| Compound | Space group | Case | Method | Remark | Result |
|---|---|---|---|---|---|
| zinc-blende GaAs | F-43m, #216 | complex of a vacancy on the Ga sublattice and substitutional Si on the As site | HSE06 hybrid DFT | Si_As–v_Ga(0) can rearrange into a lower defect; Si_As–v_Ga can rearrange into a lower defect; shallow levels aren't counted | highest stable q 0 e |
| wurtzite AlN | P63mc | Sc on Al's site next to interstitial N | HSE06 hybrid DFT | shallow levels aren't counted | highest stable q 2 e; minimum stable defect charge q -3 e |